{"formula": "MgCaSrSbP", "sg": "Cmc21", "case": "hole carriers", "xc": "HSE06 + SOC", "Seebeck coefficient at 900 K (doping 1e+18 per cm³) [μV/K]": 648, "Seebeck coefficient at 900 K (doping 1e+19 per cm³) [μV/K]": 451, "Seebeck coefficient at 900 K (doping 1e+20 per cm³) [μV/K]": 259, "Seebeck coefficient at 900 K (doping 1e+21 per cm³) [μV/K]": 104}